Simulation summary

## Cu2HgI4 in P-42m
r2SCAN+rVV10 results
conventional cell volume (Z = 1): 227.0 Å³